C₁₂Ca₅Fe₄MgO₃₆ (P1̄, no. 2) by DFT (r2SCAN) => magnetic moment per formula unit 0.00 μB
Fe₃Ir (Pm3̄n, no. 223) by DFT (r2SCAN) (remark: another spin order may be lower) => magnetic moment per formula unit 9.28 μB
Cu3Fe5O12 (Im-3) by r2SCAN+U (remark: the magnetic order is undecided) => magnetic moment per formula unit 4.28 μB
inverse Heusler CoFe₂Si (F4̄3m, no. 216) by DFT (r2SCAN) => magnetic moment per formula unit 5.23 μB
Hg2Cl (I4/mmm) by r2SCAN+D3 => magnetic moment per formula unit 0.00 μB
Ca₁₅O₃₂Si₇TlY (Pm, no. 6) by PBE0 => magnetic moment per formula unit 0.00 μB
AsNaNiO₄ (R3̄, no. 148) by r2SCAN+U => magnetic moment per formula unit 0.00 μB
Zr2Pd3Cd (P4/mmm) by DFT (r2SCAN) => magnetic moment per formula unit 0.00 μB
Na2CoRuO4 (C2/m) by DFT-PBE (remark: another spin order may be lower) => magnetic moment per formula unit 4.83 μB
lutetium hexaboride (Pm3̄m, no. 221) by DFT (r2SCAN) => magnetic moment per formula unit 0.00 μB
F₄KMnRb (I4mm, no. 107) by DFT (LDA) (remark: other calculations of this phase find no net moment) => magnetic moment per formula unit 5.00 μB
Br₅CsSn₂ (I4/mcm, no. 140) by r2SCAN+rVV10 => magnetic moment per formula unit 0.00 μB